{"formula": "CsCl-type LaAg", "xc": "r2SCAN", "reflectance at 450 nm [%]": 44, "reflectance at 550 nm [%]": 54, "reflectance at 633 nm [%]": 50, "reflectance at 650 nm [%]": 52}
{"formula": "HoAuSn", "sg": "P63mc, #186", "xc": "r2SCAN", "reflectance at 450 nm [%]": 56, "reflectance at 550 nm [%]": 56, "reflectance at 633 nm [%]": 55, "reflectance at 650 nm [%]": 54}
{"formula": "TiIn2", "sg": "Cmmm, #65", "xc": "r2SCAN", "reflectance at 450 nm [%]": 50, "reflectance at 550 nm [%]": 51, "reflectance at 633 nm [%]": 53, "reflectance at 650 nm [%]": 54}
{"formula": "ZnAlSn2As4", "sg": "I-42m, #121", "xc": "r2SCAN+rVV10", "reflectance at 450 nm [%]": 37, "reflectance at 550 nm [%]": 34, "reflectance at 633 nm [%]": 27, "reflectance at 650 nm [%]": 25}
{"formula": "Zr3Rh2CuAl3", "sg": "P-62m, #189", "xc": "r2SCAN", "reflectance at 450 nm [%]": 54, "reflectance at 550 nm [%]": 59, "reflectance at 633 nm [%]": 57, "reflectance at 650 nm [%]": 57}
{"formula": "Ca2LaInO", "sg": "P4/mmm, #123", "xc": "r2SCAN", "reflectance at 450 nm [%]": 44, "reflectance at 550 nm [%]": 44, "reflectance at 633 nm [%]": 45, "reflectance at 650 nm [%]": 45}
{"formula": "Mn5AuS8", "sg": "F-43m, #216", "xc": "r2SCAN", "reflectance at 450 nm [%]": 34, "reflectance at 550 nm [%]": 30, "reflectance at 633 nm [%]": 32, "reflectance at 650 nm [%]": 31}
{"formula": "UPTe", "sg": "I4/mmm, #139", "xc": "r2SCAN", "reflectance at 450 nm [%]": 44, "reflectance at 550 nm [%]": 41, "reflectance at 633 nm [%]": 44, "reflectance at 650 nm [%]": 45}
{"formula": "YRhGe3", "sg": "Pmn21, #31", "xc": "r2SCAN", "reflectance at 450 nm [%]": 52, "reflectance at 550 nm [%]": 53, "reflectance at 633 nm [%]": 54, "reflectance at 650 nm [%]": 55}
{"formula": "TiIrGe", "sg": "P-62c, #190", "xc": "r2SCAN", "reflectance at 450 nm [%]": 54, "reflectance at 550 nm [%]": 52, "reflectance at 633 nm [%]": 55, "reflectance at 650 nm [%]": 55}
{"formula": "YMgPt4Si2", "sg": "Amm2", "xc": "r2SCAN", "reflectance at 450 nm [%]": 44, "reflectance at 550 nm [%]": 45, "reflectance at 633 nm [%]": 51, "reflectance at 650 nm [%]": 51}
{"formula": "YbRhIn4", "sg": "Pmma, #51", "xc": "r2SCAN", "reflectance at 450 nm [%]": 61, "reflectance at 550 nm [%]": 63, "reflectance at 633 nm [%]": 63, "reflectance at 650 nm [%]": 63}
{"formula": "Sc2CoRh", "sg": "P4/mmm, #123", "xc": "r2SCAN", "reflectance at 450 nm [%]": 43, "reflectance at 550 nm [%]": 45, "reflectance at 633 nm [%]": 51, "reflectance at 650 nm [%]": 52}
{"formula": "LaMgAg2Au4", "sg": "R-3m, #166", "xc": "r2SCAN", "reflectance at 450 nm [%]": 63, "reflectance at 550 nm [%]": 66, "reflectance at 633 nm [%]": 68, "reflectance at 650 nm [%]": 69}
{"formula": "MgIr3B", "sg": "P-62m, #189", "xc": "r2SCAN", "reflectance at 450 nm [%]": 58, "reflectance at 550 nm [%]": 58, "reflectance at 633 nm [%]": 54, "reflectance at 650 nm [%]": 54}
{"formula": "ordered Ba0.5Ca0.5LaIn2", "sg": "R-3m, #166", "xc": "r2SCAN", "reflectance at 450 nm [%]": 58, "reflectance at 550 nm [%]": 67, "reflectance at 633 nm [%]": 66, "reflectance at 650 nm [%]": 64}
{"formula": "SrZn2In", "sg": "Pmma, #51", "xc": "r2SCAN", "reflectance at 450 nm [%]": 63, "reflectance at 550 nm [%]": 64, "reflectance at 633 nm [%]": 63, "reflectance at 650 nm [%]": 63}
{"formula": "LuAgSi", "sg": "P-62m, #189", "xc": "r2SCAN", "reflectance at 450 nm [%]": 46, "reflectance at 550 nm [%]": 46, "reflectance at 633 nm [%]": 47, "reflectance at 650 nm [%]": 48}
{"formula": "CaMg8Zn4", "sg": "I4/mmm, #139", "xc": "r2SCAN", "reflectance at 450 nm [%]": 80, "reflectance at 550 nm [%]": 80, "reflectance at 633 nm [%]": 80, "reflectance at 650 nm [%]": 79}
{"formula": "HfPd6Cu5", "sg": "Cmmm", "xc": "r2SCAN", "reflectance at 450 nm [%]": 60, "reflectance at 550 nm [%]": 57, "reflectance at 633 nm [%]": 58, "reflectance at 650 nm [%]": 59}
{"formula": "Ti6MnP2", "sg": "P-62m, #189", "xc": "r2SCAN", "reflectance at 450 nm [%]": 48, "reflectance at 550 nm [%]": 54, "reflectance at 633 nm [%]": 59, "reflectance at 650 nm [%]": 60}
{"formula": "Mg2Ag2Sn", "sg": "P4/mbm, #127", "xc": "r2SCAN", "reflectance at 450 nm [%]": 79, "reflectance at 550 nm [%]": 81, "reflectance at 633 nm [%]": 84, "reflectance at 650 nm [%]": 84}
{"formula": "Fe2Ni2Cu", "sg": "C2/m", "xc": "r2SCAN", "reflectance at 450 nm [%]": 59, "reflectance at 550 nm [%]": 61, "reflectance at 633 nm [%]": 60, "reflectance at 650 nm [%]": 61}
{"formula": "La5In2Si", "sg": "Pbam, #55", "xc": "r2SCAN", "reflectance at 450 nm [%]": 52, "reflectance at 550 nm [%]": 55, "reflectance at 633 nm [%]": 56, "reflectance at 650 nm [%]": 56}